[r²SCAN] monoclinic Ca2InRuO6 [C2/m, no. 12]: distance to the next valence band of its spin = 0.27 eV
[r²SCAN] orthorhombic NaGdGeO4 [Pnma, no. 62]: distance to the next valence band of its spin = 0.00 eV